Calculated properties

compound & symmetry & case & theory & remark & result & expt. \\
\hline
diamond cubic silicon & Fd-3m & defect pair of a substitutional gold impurity and chromium at an interstitial site & HSE06 & - & trap level Et − Ev (+/0) 0.24 eV; trap depth Ec − Et (+/0) 0.90 eV; trap level Et − Ev (0/−) 1.02 eV; trap depth Ec − Et (0/−) 0.12 eV & - \\
Dy3GaO6 & Cmc21 & - & r2SCAN shifted to the HSE06 gap & - & index of refraction for a-polarized light (589 nm) 1.94; refractive index nb at 589 nm 1.93; n (E ∥ c, λ = 589 nm) 1.96 & - \\
Ca3Ni2Al7 & R-3m & - & r2SCAN & - & average volume per atom 18.6 Å³/atom & - \\
In2AsP(110)/Na interface & - & - & r2SCAN with HSE06 band edges & this method failed a lab check: a barrier's change between two contacts on one III–V crystal; this method failed a lab check: a barrier's change between two nitrides or other such compounds on Si or Ge & Schottky barrier to the conduction band -0.265 eV; Schottky barrier to the valence band 1.02 eV & - \\
potassium dawsonite (KAl(CO3)(OH)2) & - & - & r2SCAN shifted to the HSE06 gap & - & long-wavelength refractive index 1.55; electronic contribution to the dielectric constant 2.41; index of refraction at 589 nm 1.56; Δn (long-wavelength limit) 0.115; birefringence at 589 nm 0.121; Abbe number Vd 75 & refractive index 1.502 (at 589 nm, least principal value) \\
MnNiSe2O8 & P-3m1 & - & MS2 & not the ground state & calculated band gap 2.20 eV & - \\
HgGa2Br6 & C2/c & - & r2SCAN+rVV10 & - & E_hull 51 meV per atom; cohesive energy 2.51 eV/atom; calculated density 4.60 g/cc; ΔHf (incl. SOC) -0.751 eV/atom & - \\
Mg2ZnSe2S & Cmc21 & substitutional fluorine on the selenium site, in the growth regime where the defect forms most readily & r2SCAN with HSE06 band edges & - & energy of formation for net charge +1 with the electron chemical potential at the VBM -0.57 eV; energy of formation for net charge 0 with the electron chemical potential at the VBM 2.09 eV; energy of formation for net charge -1 with the electron chemical potential at the VBM 5.05 eV & - \\
LiHg2AlSe4 & I-4 & (110) biaxial strain, ε = +3% & PBEsol & - & lowest q = 0 optical phonon frequency ν_opt (minus sign if imaginary) 27.90 cm⁻¹ & - \\
MgGa2SiAs4 & I-42m & - & r2SCAN & signs depend on the cell's orientation & ionic Pockels tensor component r63^ion -0.74 pm/V; ionic Pockels tensor component r41^ion -0.83 pm/V & - \\
InVO4 & Cmcm & - & r2SCAN0 & - & elastic stiffness coefficient c33 163 GPa; elastic stiffness coefficient c44 54.0 GPa; elastic stiffness coefficient c66 39.9 GPa & - \\
ordered Hf0.5Zr0.5O2 & Pc & defect pair of substitutional gallium on the hafnium site and substitutional scandium on the hafnium site, chemically ordered alloy & HSE06 & the host may rearrange around Ga_Hf–Sc_Hf(0) & metastable trap level Et − Ev (0/−) 1.43 eV; metastable trap depth Ec − Et (0/−) 4.15 eV & - \\